hybrid DFT (HSE06) run on Fr6Ga8Sn (Cm, No. 8), short dopant–dopant distance (remark: doubtful: it includes the strain energy of another functional's geometry) finished: interaction energy of the pair (negative for attraction) = 0.278 eV